crystal  symmetry  system  observed  functional  result
rhombohedral NiHg2TeO6  R-3, #148  -  -  DFT-HSE06  computed band gap 1.83 eV
LaNi2GeN  Cmcm  -  -  DFT-r2SCAN  plasma frequency 2.74 eV; rms Fermi velocity 2.96 ×10⁵ m/s; resistivity times mean free path 20.6 ×10⁻¹⁶ Ω m²; lowest plasma frequency 2.60 eV; highest plasma frequency 2.94 eV; resistivity times mean free path along best axis 17.9 ×10⁻¹⁶ Ω m²
orthorhombic Cr3GeC  Cmcm, #63  double counting: fixed, bands: r2scan, kelvin: 600  -  r2SCAN+DMFT at 600 K with a fixed double counting, paramagnetic  paramagnet's gap by DMFT 0.0 eV; lasting local moment by DMFT 0.97 μB; instantaneous local moment by DMFT 2.21 μB
Dy2O3  R-3m  -  Dy2O3 (Ia-3): formation enthalpy = -1863.1 kJ/mol (298 K)  DFT-PBEsol  formation energy -3.59 eV per atom